Simulation summary

## cubic Fe3Ge [Fm-3m]
PBEsol results
frequency of the lowest Γ-point optical mode (negative values denote imaginary frequencies): 218.9 1/cm

## hexagonal W2MoSe6 [P-6m2], substitutional Re impurity at the W site, optimal growth conditions for forming the defect
r2SCAN+rVV10 with HSE06 band edges results
E_form at the VBM (q = +1): -0.07 eV
E_form at the VBM (q = -1): 2.43 eV

## P-3m1 CaMg2As2(0001) on R-3m CdCl2(0001)
r2SCAN+rVV10 with HSE06 band edges results
barrier height for holes going from CaMg2As2 to CdCl2: 4.60 eV
barrier height for electrons going from CdCl2 to CaMg2As2: 1.58 eV

## monoclinic Tl2YScS4 [P2/m]
r2SCAN+rVV10 shifted to the HSE06 gap results
static index of refraction (electronic only): 2.66
high-frequency dielectric constant ε∞: 7.08
n(589 nm): 2.87
long-wavelength birefringence: 0.114
refractive-index anisotropy at 589 nm: 0.153
optical absorption edge at 1 μm⁻¹ (direct transitions only): 2.93 eV

## In(101) [I4/mmm]/TaN(10-10) [P-6m2] interface, fit 3
r2SCAN+rVV10 results
ideal work of separation: 1.17 J m⁻²
shortest interfacial contact distance: 2.35 Å
contact potential Vc: -1.46 eV

## C20H8CoN6S8 [P-1]
r2SCAN+rVV10 results
average electron effective mass: 12.00 mₑ

## P63mc CdSe(10-10) on P3121 BaZnO2(10-10)
r2SCAN+rVV10 results
ideal work of separation: 0.98 J m⁻²
shortest interfacial contact distance: 2.20 Å
dipole potential step across the interface: 1.10 eV

## tetragonal LiEu2Hg [P4/mmm]
r2SCAN+rVV10 results
bulk modulus K: 25 GPa